ordered Hg₀.₅Zn₀.₅S (No. 8), +1.6% biaxial strain in the (001) plane / PBEsol / hole effective mass (harmonic mean over directions) 0.160 m_0
alpha-CdSO4 (Pmn21) / PBE (remark: doubtful) / hole effective mass (harmonic mean over directions) 6.798 m_0
NaAsCO (No. 160) / LDA (remark: doubtful) / hole effective mass (harmonic mean over directions) 1.171 m_0
cubic perovskite cesium calcium fluoride (No. 221) / GLLB-SC (remark: doubtful) / hole effective mass (harmonic mean over directions) 1.986 m_0